Computed values

| compound | space group | theory | result |
|---|---|---|---|
| Pt3Si | #221 | MACE-MPA-0 (machine-learned potential) | G_Hill 67.94 GPa; Young's modulus E in the Hill approximation 187.1 GPa; elastic constant C11 334.4 GPa; elastic constant C12 212.6 GPa; elastic constant C44 73.04 GPa; Poisson's ratio (Voigt–Reuss–Hill average) 0.377 |
| Co6SiSb | #123 | MACE-MPA-0 (machine-learned potential) | G_Hill 65.32 GPa; Young's modulus E in the Hill approximation 174.8 GPa; elastic constant C11 247.1 GPa; elastic constant C12 117.5 GPa; elastic constant C13 168.6 GPa; elastic constant C33 226.4 GPa |
| KBaBi | F-43m | DFT (PBEsol) | G_Hill 8.80 GPa; Young's modulus E in the Hill approximation 22.86 GPa; elastic constant C11 33.46 GPa; elastic constant C12 11.76 GPa; elastic constant C44 7.64 GPa |
| Mo3WZr2 | #166 | EAM (force field) | G_Hill 91.73 GPa; Young's modulus E in the Hill approximation 241.6 GPa; elastic constant C11 337.2 GPa; elastic constant C12 157.9 GPa; elastic constant C13 161.1 GPa; elastic constant C33 347.9 GPa |